crystal & symmetry & method & result \\
\hline
Fe$_2$Li$_3$O$_5$ & P$\bar{1}$ & r²SCAN+U & formation energy -1.9 eV/atom \\
LaMg$_7$Zn$_5$ & Imm2 & DFT-r2SCAN & plasma energy 4.5 eV; root mean square Fermi speed 0.75 ×10⁶ m/s; coupling weighted logarithmic mean phonon energy 15 meV; coupling weighted root mean square phonon energy 19 meV; lambda times mean square phonon energy 90 meV²; phonon energy below which half of lambda lies 14 meV \\